## Ba(BF4)2 (space group No. 12)
r2SCAN results
volume of the unit cell: 277.9 Å³
number of atoms in the cell: 22

## CaPb2Hf3O9 (space group No. 65)
PET-OMat-S (machine-learned potential) results
unit cell volume (30 atoms): 424.1 Å³